{"formula": "MnGeO₄", "sg": "Cmmm", "case": "temperature: 300", "xc": "DFT-r2SCAN", "Γ_4ph/Γ_total of heat-carrying phonons at 300 K (r2SCAN, BTE) [%]": 3.7, "thermal-conductivity-weighted median phonon mean free path at 300 K from r2SCAN BTE calculations [nm]": 73.6}
{"formula": "Mg₁₄BiSb", "sg": "P6̄m2", "xc": "DFT-r2SCAN", "Sb 5p electron count per atom (filled states)": 4.7, "DOS-weighted average of E − E_F over occupied Sb 5p states [eV]": -3.43}
{"formula": "TiCoPd₂", "sg": "P4/mmm", "xc": "DFT-r2SCAN", "electronic density of states at the Fermi level N(E_F) [per eV per atom]": 0.46}
{"formula": "CaNb₂N₄", "sg": "Cmcm", "xc": "DFT-r2SCAN", "E_hull [meV/atom]": 0.0, "cohesive energy [eV atom⁻¹]": 6.12, "theoretical density [g/cm3]": 5.60}